| formula | symmetry | method | result |
|---|---|---|---|
| ScSbO4 | Cmmm | vdW-DF3-opt2 | unit cell volume (Z = 2) 144.8 Å³ |
| Li2Sr2BrCl5 | P1 | MACE-MPA-0 (machine-learned potential) | unit cell volume (10 atoms) 272.8 Å³ |
| Ba2ZnAsSb | P21/m, No. 11 | HSE06 hybrid DFT | unit cell volume (10 atoms) 354.7 Å³ |
| Sr3MnO5 | I4/mcm, No. 140 | r2SCAN+U | unit cell volume 531.4 Å³; number of formula units Z 4 |
| Ag2ReBr6 | R-3, No. 148 | r2SCAN+rVV10 | unit cell volume (hexagonal axes) 711.2 Å³; number of atoms in the cell 27 |
| Ti3Mo2Ga | P4/mmm, No. 123 | r2SCAN meta-GGA | unit cell volume 94.80 Å³; number of formula units Z 1; volume per atom 15.80 Å³ |
| H4MnSOCl2 | C2 | PET-OMat-S+D3(BJ) (machine-learned potential) | unit cell volume (Z = 2) 264.5 Å³; volume per atom 14.69 Å³ |
| Zn2PbMnO6 | R3, No. 146 | GGA-PBEsol | unit cell volume (hexagonal axes) 326.0 Å³; number of atoms in the cell 30 |
| NbFeAl | Imma, No. 74 | r2SCAN meta-GGA | unit cell volume (Z = 4) 174.4 Å³; volume per atom 14.53 Å³ |
| In5GaP4Sb2 | Cm, No. 8 | GGA-PBEsol | unit cell volume (Z = 2) 653.2 Å³; volume per atom 27.22 Å³ |
| orthorhombic MoO3 | - | rev-vdW-DF2 | unit cell volume 204.3 Å³; number of atoms in the cell 16 |
| Ba2MgB6O12 | R-3, No. 148 | r2SCAN+rVV10 | unit cell volume (hexagonal axes, Z = 3) 706.2 Å³ |
| CaNi4Au8 | I4/mmm, No. 139 | r2SCAN meta-GGA | unit cell volume 422.8 Å³; number of formula units Z 2 |
| pyrochlore Lu2V2O7 | Fd-3m | r2SCAN+U+rVV10 | unit cell volume 964.5 Å³; number of atoms in the cell 88 |
| InB3N4 | Cm, No. 8 | rev-vdW-DF2 | unit cell volume (16 atoms) 164.0 Å³ |
| InOBr | Pmmn | r2SCAN meta-GGA | unit cell volume 133.1 Å³; number of atoms in the cell 6 |